Calculated properties

formula, symmetry, functional, remark, magnetic moment [μB per formula unit]
tetragonal SrAgHg2F8, I-4m2, r2SCAN, -, 1.00
tetragonal CrCo2Zn2, I4/mmm, r2SCAN, -, 0.00
monoclinic Pd5Te2, C2/m, r2SCAN, -, 0.00
tetragonal BaCaFe2N2, P-4m2, r2SCAN, -, 0.00
orthorhombic GaSbO4, Cmmm, HSE06, -, 0.00
CuPt-ordered InGaAs2, R3m, HSE06, -, 0.00
MnFe2Ni, P3m1, SCAN, another spin order may be lower, 9.24
monoclinic CuSc3O5, C2/m, r2SCAN, -, 0.00
rhombohedral Pb6Cu2Sn2Se9, R-3m, r2SCAN, -, 0.00
orthorhombic Rb2CdO2, Pbcn, r2SCAN, -, 0.00
K2In2BiSb, Cm, r2SCAN+rVV10, -, 0.00
orthorhombic GdFe4Ga2Al6, Immm, r2SCAN, -, 0.17